hybrid DFT (HSE06) run on AsCrO₆Pb in P312, trigonal finished: highest Cr on-site moment magnitude within atom-centered spheres = 1.08 μB
hybrid DFT (HSE06) run on CuFe₂O₁₂V₃ in P1̄, triclinic finished: highest Fe on-site moment magnitude within atom-centered spheres = 3.99 μB, highest O on-site moment magnitude within atom-centered spheres = 0.12 μB
hybrid DFT (HSE06) run on MnNa₄O₆Te in C2, monoclinic finished: highest Mn on-site moment magnitude within atom-centered spheres = 4.27 μB
hybrid DFT (HSE06) run on Cu(C₂SO₄F₃)₂·4H₂O in P1̄, triclinic finished: highest Cu on-site moment magnitude within atom-centered spheres = 0.78 μB
hybrid DFT (HSE06) run on NaYCoWO6 in P21 finished: highest Co on-site moment magnitude within atom-centered spheres = 2.63 μB
hybrid DFT (HSE06) run on yaroshevskite (Cl₂Cu₉O₁₈V₄) finished: highest Cu on-site moment magnitude within atom-centered spheres = 0.76 μB, highest O on-site moment magnitude within atom-centered spheres = 0.14 μB
hybrid DFT (HSE06) run on Am₂MgO₆V in C2/m, monoclinic finished: highest Am on-site moment magnitude within atom-centered spheres = 5.47 μB, highest V on-site moment magnitude within atom-centered spheres = 0.79 μB
hybrid DFT (HSE06) run on Ba6Nb5S17 in P1 finished: highest Nb on-site moment magnitude within atom-centered spheres = 0.26 μB
hybrid DFT (HSE06) run on Ca3Y2Sb3O14 in C2/m finished: highest O on-site moment magnitude within atom-centered spheres = 0.34 μB
hybrid DFT (HSE06) run on BaCa₂F₈V in P2/m, monoclinic finished: highest V on-site moment magnitude within atom-centered spheres = 2.34 μB
hybrid DFT (HSE06) run on MnC₆O₆N₂H₆S₂F₆ in P1̄, triclinic finished: highest Mn on-site moment magnitude within atom-centered spheres = 4.29 μB
hybrid DFT (HSE06) run on Ni₄Se₈Sn in F4̄3m, cubic finished: highest Ni on-site moment magnitude within atom-centered spheres = 1.14 μB, highest Se on-site moment magnitude within atom-centered spheres = 0.15 μB